Compound & Symmetry & Case & Theory & Remark & Heat of formation [eV/atom] & measured \\
\hline
tetragonal Co$_3$Sb$_4$Sr$_2$ & P-4m2 & - & DFT-r2SCAN & - & -0.4 & - \\
monoclinic BiCsPd & P2$_1$/m & - & r2SCAN+rVV10 & - & -0.4 & - \\
tetragonal As$_3$SeZr$_2$ & P4/nmm & - & DFT-r2SCAN & - & -1.1 & - \\
trigonal HfI$_6$Li$_2$ & P-31m & - & rVV10 & - & -1.4 & - \\
rhombohedral Pb$_4$SSe$_2$Te & R3m & - & DFT-HSE06 & doubtful: it includes the strain energy of another functional's geometry & -0.6 & - \\
hexagonal Bi$_2$GeZr$_6$ & P-62m & ordered P-62m structure with 42% unlike-atom pairs & DFT-r2SCAN & - & -0.5 & - \\
LaAg7Al5 & Imm2 & - & DFT-r2SCAN & - & -0.2 & - \\
SrGe2Te3 & P-3m1 & - & PET-OMAD-S (machine-learned potential) & - & -0.6 & - \\
rock-salt lanthanum monotelluride & - & - & r2SCAN+rVV10 & - & -1.8 & formation enthalpy -279.2 kJ/mol (298 K, Knudsen effusion mass spectrometry) \\
tetragonal B$_4$Fe$_4$Pr & P4$_2$/n & - & DFT-r2SCAN & - & -0.3 & - \\
tetragonal AlHf$_2$In & P4/mmm & - & DFT-r2SCAN & - & -0.3 & - \\
tetragonal Ca$_2$HfSe$_4$ & I4/mmm & - & SCAN+rVV10 & doubtful: it includes the strain energy of another functional's geometry & -1.6 & - \\
orthorhombic Al$_5$Ru$_6$Zn & Immm & - & DFT-r2SCAN & - & -0.6 & - \\
Rb2AsI5 & I4mm & - & r2SCAN+rVV10 & - & -0.9 & - \\
tetragonal Pt$_6$SnTi & P4/mmm & spin-unpolarized & DFT-r2SCAN & - & -0.7 & - \\
C2H5BrN6PbS & P21/c & - & r2SCAN+rVV10 & - & -0.1 & - \\